DFT results

1. Ba2SiTe4 in No. 62: r2SCAN+rVV10 electric field gradient Vzz at Si 0.41 ×10²¹ V/m², asymmetry parameter of the electric field gradient at Si 0.04
2. C30H12F6N2O2S4 in No. 2: r2SCAN+rVV10 electric field gradient Vzz at O -17.6 ×10²¹ V/m², asymmetry parameter of the electric field gradient at O 0.16, size of the O NMR quadrupolar coupling CQ 10.9 MHz, highest nuclear quadrupole resonance frequency of oxygen 3.26 MHz, electric field gradient Vzz at N -8.60 ×10²¹ V/m², asymmetry parameter of the electric field gradient at N 0.11
3. CmVS3 in No. 62: DFT (r2SCAN) electric field gradient Vzz at V 1.47 ×10²¹ V/m², asymmetry parameter of the electric field gradient at V 0.49, size of the V NMR quadrupolar coupling CQ 1.85 MHz, highest nuclear quadrupole resonance frequency of vanadium 0.388 MHz
4. Cu(BF4)F in C2/c: r2SCAN+U electric field gradient Vzz at Cu 23.2 ×10²¹ V/m², asymmetry parameter of the electric field gradient at Cu 0.38, size of the Cu NMR quadrupolar coupling CQ 123 MHz, highest nuclear quadrupole resonance frequency of copper 63.1 MHz, electric field gradient Vzz at B 0.195 ×10²¹ V/m², asymmetry parameter of the electric field gradient at B 0.75